orthorhombic bismuth scandate (Pnma) / r2SCAN meta-GGA / cell volume V: 261.6 Å³ / number of formula units Z: 4 / volume per atom: 13.08 Å³
tetragonal Ba₂HFBr₂ (P4̄m2) / DFT (PBEsol) / unit-cell volume: 145.3 Å³ / number of formula units Z: 1
cubic Laves phase NaPt₂ / PET-OMAD-S (machine-learned potential) / unit cell volume: 418.2 Å³ / number of atoms in the cell: 24
cubic IrAsSe (P2₁3) / DFT (PBEsol) / unit cell volume: 210.0 Å³ / number of atoms in the cell: 12
SrGeNb2O8 (C2/m) / N12 / volume of the unit cell: 360.8 Å³ / number of atoms in the cell: 24
cubic Laves phase HfCo₂ / PBE+D3 / cell volume (24 atoms): 315.6 Å³ / volume per atom: 13.15 Å³
monoclinic Cd₆SSe₂Te₃ (Pm) / r2SCAN meta-GGA / unit cell volume (Z = 1): 374.8 Å³
tetragonal V₂O(PO₄) (I4₁/amd) / r2SCAN+U / volume of the unit cell (Z = 4): 361.0 Å³
monoclinic V₂AlB₈ (C2/m) / r2SCAN meta-GGA / volume of the conventional unit cell: 172.7 Å³ / number of atoms in the cell: 22
AgCd(SO4)2 (C2/m) / r2SCAN meta-GGA / unit cell volume: 319.0 Å³ / number of atoms in the cell: 24
tetragonal Zr₄CoNi (I422) / r2SCAN meta-GGA / unit cell volume (Z = 2): 218.6 Å³
tetragonal Cd₂ZnSe₃ (I4̄m2) / PET-OMAD-S (machine-learned potential) / unit cell volume: 313.3 Å³ / number of formula units Z: 2
cubic stannous fluoride (Fm3̄m) / DFT (PBEsol) / conventional cell volume (Z = 4): 194.7 Å³ / volume per atom: 16.23 Å³
trigonal Ge₅Sn₃ (P3m1) / DFT (PBE) / unit cell volume: 227.0 Å³ / number of formula units Z: 1 / volume per atom: 28.38 Å³
monoclinic Cu₉Ag (C2/m) / r2SCAN meta-GGA / unit cell volume (20 atoms): 241.4 Å³
orthorhombic Sc₂TaNbO₈ (Immm) / DFT (PBE) / unit-cell volume: 289.7 Å³ / number of formula units Z: 2